According to r2SCAN meta-GGA, Ge1 O4 Sr2 [Pna2_1, #33] has a heat capacity at constant volume (50 K) of 31.5 J/(mol K), a heat capacity at constant volume (100 K) of 74.2 J/(mol K), a heat capacity at constant volume (200 K) of 118.3 J/(mol K), a heat capacity at constant volume (298 K) of 140.0 J/(mol K), a heat capacity at constant volume (600 K) of 163.1 J/(mol K) and a heat capacity at constant volume (1000 K) of 170.1 J/(mol K).
According to r2SCAN meta-GGA, B1 Ba1 F3 O1 [P2_1/c, #14] has a heat capacity at constant volume (50 K) of 25.8 J/(mol K), a heat capacity at constant volume (100 K) of 55.8 J/(mol K), a heat capacity at constant volume (200 K) of 88.8 J/(mol K), a heat capacity at constant volume (298 K) of 107.4 J/(mol K), a heat capacity at constant volume (600 K) of 133.2 J/(mol K) and a heat capacity at constant volume (1000 K) of 142.8 J/(mol K).
At the r2SCAN+U level, Mo1 Ni1 O4 [Cmcm, #63] shows a heat capacity at constant volume (50 K) of 15.6 J/(mol K), a heat capacity at constant volume (100 K) of 48.0 J/(mol K), a heat capacity at constant volume (200 K) of 90.0 J/(mol K), a heat capacity at constant volume (298 K) of 111.0 J/(mol K), a heat capacity at constant volume (600 K) of 136.2 J/(mol K) and a heat capacity at constant volume (1000 K) of 144.0 J/(mol K).
At the r2SCAN meta-GGA level, stannite Cu2ZnSnSe4 shows a heat capacity at constant volume (50 K) of 74.4 J/(mol K), a heat capacity at constant volume (100 K) of 140.0 J/(mol K), a heat capacity at constant volume (200 K) of 180.8 J/(mol K), a heat capacity at constant volume (298 K) of 190.4 J/(mol K), a heat capacity at constant volume (600 K) of 197.6 J/(mol K) and a heat capacity at constant volume (1000 K) of 198.4 J/(mol K).
According to r2SCAN+rVV10, Tl2BeBr4 [P21/m] has a heat capacity at constant volume (50 K) of 103.6 J/(mol K), a heat capacity at constant volume (100 K) of 134.4 J/(mol K), a heat capacity at constant volume (200 K) of 155.4 J/(mol K), a heat capacity at constant volume (298 K) of 163.8 J/(mol K), a heat capacity at constant volume (600 K) of 171.5 J/(mol K) and a heat capacity at constant volume (1000 K) of 173.6 J/(mol K).
According to r2SCAN meta-GGA, Al1 P1 [P4_2/mnm, #136] has a heat capacity at constant volume (50 K) of 5.8 J/(mol K), a heat capacity at constant volume (100 K) of 16.8 J/(mol K), a heat capacity at constant volume (200 K) of 33.6 J/(mol K), a heat capacity at constant volume (298 K) of 41.0 J/(mol K), a heat capacity at constant volume (600 K) of 47.4 J/(mol K) and a heat capacity at constant volume (1000 K) of 49.0 J/(mol K). As measured, Al1 P1 (zincblende, F-43m) has a heat capacity of 42 J/(mol K) (298.15 K).
According to r2SCAN meta-GGA, Ag2PbGeS4 [Ama2] has a heat capacity at constant volume (50 K) of 81.6 J/(mol K), a heat capacity at constant volume (100 K) of 128.8 J/(mol K), a heat capacity at constant volume (200 K) of 171.2 J/(mol K), a heat capacity at constant volume (298 K) of 184.8 J/(mol K), a heat capacity at constant volume (600 K) of 196.0 J/(mol K) and a heat capacity at constant volume (1000 K) of 198.4 J/(mol K).
At the r2SCAN+U level, Co1 F6 Fe1 Ni1 [P4_2nm, #102] shows a heat capacity at constant volume (50 K) of 29.7 J/(mol K), a heat capacity at constant volume (100 K) of 88.2 J/(mol K), a heat capacity at constant volume (200 K) of 161.1 J/(mol K), a heat capacity at constant volume (298 K) of 190.8 J/(mol K), a heat capacity at constant volume (600 K) of 215.1 J/(mol K) and a heat capacity at constant volume (1000 K) of 221.4 J/(mol K).
At the r2SCAN meta-GGA level, LaAuOSe [Cmme] shows a heat capacity at constant volume (50 K) of 37.6 J/(mol K), a heat capacity at constant volume (100 K) of 63.6 J/(mol K), a heat capacity at constant volume (200 K) of 84.8 J/(mol K), a heat capacity at constant volume (298 K) of 92.0 J/(mol K), a heat capacity at constant volume (600 K) of 97.6 J/(mol K) and a heat capacity at constant volume (1000 K) of 98.8 J/(mol K).
At the r2SCAN+rVV10 level, C3 F4 [Pbcn, #60] shows a heat capacity at constant volume (50 K) of 32.2 J/(mol K), a heat capacity at constant volume (100 K) of 56.7 J/(mol K), a heat capacity at constant volume (200 K) of 85.4 J/(mol K), a heat capacity at constant volume (298 K) of 105.7 J/(mol K), a heat capacity at constant volume (600 K) of 142.1 J/(mol K) and a heat capacity at constant volume (1000 K) of 159.6 J/(mol K).
At the r2SCAN+rVV10 level, CrH16C8O2Br2 [P-1] shows a heat capacity at constant volume (50 K) of 78 J/(mol K), a heat capacity at constant volume (100 K) of 145 J/(mol K), a heat capacity at constant volume (200 K) of 203 J/(mol K), a heat capacity at constant volume (298 K) of 258 J/(mol K), a heat capacity at constant volume (600 K) of 423 J/(mol K) and a heat capacity at constant volume (1000 K) of 545 J/(mol K).
At the r2SCAN+rVV10 level, TlLuTe2 [R-3m] shows a heat capacity at constant volume (50 K) of 63.6 J/(mol K), a heat capacity at constant volume (100 K) of 87.6 J/(mol K), a heat capacity at constant volume (200 K) of 96.4 J/(mol K), a heat capacity at constant volume (298 K) of 98.4 J/(mol K), a heat capacity at constant volume (600 K) of 99.2 J/(mol K) and a heat capacity at constant volume (1000 K) of 99.6 J/(mol K).
According to r2SCAN meta-GGA, Cu2 Mg1 O4 [I4_1/amd, #141] has a heat capacity at constant volume (50 K) of 17.5 J/(mol K), a heat capacity at constant volume (100 K) of 48.3 J/(mol K), a heat capacity at constant volume (200 K) of 97.3 J/(mol K), a heat capacity at constant volume (298 K) of 127.4 J/(mol K), a heat capacity at constant volume (600 K) of 159.6 J/(mol K) and a heat capacity at constant volume (1000 K) of 168.7 J/(mol K).
At the r2SCAN meta-GGA level, Ba2 O8 P2 Pd1 [C2/m, #12] shows a heat capacity at constant volume (50 K) of 53 J/(mol K), a heat capacity at constant volume (100 K) of 114 J/(mol K), a heat capacity at constant volume (200 K) of 185 J/(mol K), a heat capacity at constant volume (298 K) of 226 J/(mol K), a heat capacity at constant volume (600 K) of 286 J/(mol K) and a heat capacity at constant volume (1000 K) of 309 J/(mol K).
According to r2SCAN+rVV10, In2 Sn1 Te1 [I-42d, #122] has a heat capacity at constant volume (50 K) of 51.2 J/(mol K), a heat capacity at constant volume (100 K) of 79.6 J/(mol K), a heat capacity at constant volume (200 K) of 94.0 J/(mol K), a heat capacity at constant volume (298 K) of 96.8 J/(mol K), a heat capacity at constant volume (600 K) of 99.2 J/(mol K) and a heat capacity at constant volume (1000 K) of 99.6 J/(mol K).
At the r2SCAN meta-GGA level, N2 Sn1 Sr2 [Cmce, #64] shows a heat capacity at constant volume (50 K) of 31.0 J/(mol K), a heat capacity at constant volume (100 K) of 65.5 J/(mol K), a heat capacity at constant volume (200 K) of 97.5 J/(mol K), a heat capacity at constant volume (298 K) of 110.0 J/(mol K), a heat capacity at constant volume (600 K) of 120.5 J/(mol K) and a heat capacity at constant volume (1000 K) of 123.0 J/(mol K).
According to r2SCAN+rVV10, monoclinic Na3YCl6 has a heat capacity at constant volume (50 K) of 93 J/(mol K), a heat capacity at constant volume (100 K) of 172 J/(mol K), a heat capacity at constant volume (200 K) of 224 J/(mol K), a heat capacity at constant volume (298 K) of 237 J/(mol K), a heat capacity at constant volume (600 K) of 246 J/(mol K) and a heat capacity at constant volume (1000 K) of 248 J/(mol K).
At the r2SCAN meta-GGA level, Ta6Co16Si7 [Fm-3m] shows a heat capacity at constant volume (50 K) of 104 J/(mol K), a heat capacity at constant volume (100 K) of 322 J/(mol K), a heat capacity at constant volume (200 K) of 551 J/(mol K), a heat capacity at constant volume (298 K) of 635 J/(mol K), a heat capacity at constant volume (600 K) of 699 J/(mol K) and a heat capacity at constant volume (1000 K) of 713 J/(mol K).
At the r2SCAN+rVV10 level, Cs3 Nb1 Se4 [Pnma, #62] shows a heat capacity at constant volume (50 K) of 120.0 J/(mol K), a heat capacity at constant volume (100 K) of 160.0 J/(mol K), a heat capacity at constant volume (200 K) of 184.8 J/(mol K), a heat capacity at constant volume (298 K) of 192.0 J/(mol K), a heat capacity at constant volume (600 K) of 197.6 J/(mol K) and a heat capacity at constant volume (1000 K) of 199.2 J/(mol K).
According to r2SCAN meta-GGA, thiospinel MnCr2S4 has a heat capacity at constant volume (50 K) of 22.4 J/(mol K), a heat capacity at constant volume (100 K) of 73.5 J/(mol K), a heat capacity at constant volume (200 K) of 133.7 J/(mol K), a heat capacity at constant volume (298 K) of 154.0 J/(mol K), a heat capacity at constant volume (600 K) of 169.4 J/(mol K) and a heat capacity at constant volume (1000 K) of 172.9 J/(mol K).
At the r2SCAN meta-GGA level, Na1 S2 [I-42d, #122] shows a heat capacity at constant volume (50 K) of 0.96 k_B per atom, a heat capacity at constant volume (100 K) of 1.83 k_B per atom, a heat capacity at constant volume (200 K) of 2.50 k_B per atom, a heat capacity at constant volume (298 K) of 2.74 k_B per atom, a heat capacity at constant volume (600 K) of 2.92 k_B per atom and a heat capacity at constant volume (1000 K) of 2.97 k_B per atom. In the lab, it shows a heat capacity of 152.2 J/(mol K) for Na2S4 (298.15 K).
According to r2SCAN meta-GGA, I1 O6 Ra1 Tl1 [P312, #149] has a heat capacity at constant volume (50 K) of 51.3 J/(mol K), a heat capacity at constant volume (100 K) of 89.1 J/(mol K), a heat capacity at constant volume (200 K) of 143.1 J/(mol K), a heat capacity at constant volume (298 K) of 175.5 J/(mol K), a heat capacity at constant volume (600 K) of 208.8 J/(mol K) and a heat capacity at constant volume (1000 K) of 218.7 J/(mol K).
According to r2SCAN meta-GGA, Au1 In1 La1 [P-62m, #189] has a heat capacity at constant volume (50 K) of 43.8 J/(mol K), a heat capacity at constant volume (100 K) of 64.2 J/(mol K), a heat capacity at constant volume (200 K) of 72.0 J/(mol K), a heat capacity at constant volume (298 K) of 73.5 J/(mol K), a heat capacity at constant volume (600 K) of 74.4 J/(mol K) and a heat capacity at constant volume (1000 K) of 74.7 J/(mol K).
At the r2SCAN meta-GGA level, ordered Sc4.5Al1.5N [P-3m1, #164] shows a heat capacity at constant volume (50 K) of 23.1 J/(mol K), a heat capacity at constant volume (100 K) of 79.8 J/(mol K), a heat capacity at constant volume (200 K) of 135.1 J/(mol K), a heat capacity at constant volume (298 K) of 154.0 J/(mol K), a heat capacity at constant volume (600 K) of 168.7 J/(mol K) and a heat capacity at constant volume (1000 K) of 172.2 J/(mol K).